Simulation summary

| crystal | symmetry | functional | imaginary refractive index k of the film at 248 nm | thin-film refractive index (n) at λ = 248 nm |
|---|---|---|---|---|
| AgLaSe2 | P2_1/c | r2SCAN with the gap of HSE06, with independent particles | 1.71 | 2.57 |